First-principles data

We ran DFT (r2SCAN) on tetragonal AgLa3 (P4/mmm, tetragonal) and found that its density is 6.75 g cm⁻³, its energy above the lowest-energy combination of other phases is 20 meV per atom, its crystal binding energy relative to isolated atoms is 3.78 eV per atom and its Fermi-level density of states is 1.34 per eV per atom.
When tetragonal AgRh3La2As4 (P-4m2, tetragonal) is calculated with DFT (r2SCAN), the bulk modulus B is 126 GPa.
When La2Ru2Al (Immm) is calculated with DFT (r2SCAN), the bare Drude plasma energy is 4.19 eV, the minimum unscreened ħω_p over polarizations is 3.24 eV, the lowest plasmon excitation energy is 12.03 eV, the solar absorptance αs (opaque) is 43 %, the luminous transmittance of a 10 nm thick film is 20 % and the spectral width of the hyperbolic regime is 0.00 eV.
When monoclinic TiPaBr6 (C2/m, monoclinic) is calculated with hybrid DFT (HSE06), the largest sphere-integrated Ti moment magnitude is 1.57 μ_B and the largest sphere-integrated Pa moment magnitude is 0.99 μ_B.
When orthorhombic ordered Sn0.875Ge0.125O2 (Immm, orthorhombic) (for T = 600 K) is calculated with DFT (r2SCAN), the median mean free path of heat carriers is 30 nm, the median speed of heat-carrying phonons is 3.6 km/s and the τ_median of heat-conducting phonons is 8.1 ps.
When orthorhombic RhYO3 (Pnma, orthorhombic) is calculated with DFT (r2SCAN), the average volume per atom is 11.4 A^3/atom.
We ran DFT (LDA) on Cr3Si-type RhNb3 and found that its electronic DOS in a window of about ±0.4 eV centered on the Fermi energy is 0.907 states/eV per atom.
We ran DFT (r2SCAN) on orthorhombic Zr2Se (Pnnm, orthorhombic) and found that its mean Zr on-site force constant is 150 N/m and its mean Se on-site force constant is 157 N/m.